First-principles data

monoclinic ScBi2S4Br (space group C2/m), neutral V_Bi, 48-atom cell; hybrid DFT (HSE06); computed widest band gap in the vicinity of the Fermi level 1.468 eV; computed energy of the lowest unoccupied state relative to the highest occupied state 0.934 eV; total magnetic moment per cell 1 Bohr magnetons
2H-molybdenum diselenide, V_Se; DD-RSH-CAM; (0/-) level relative to the valence band maximum 0.76 eV; (0/-) level's depth below the conduction band minimum 0.62 eV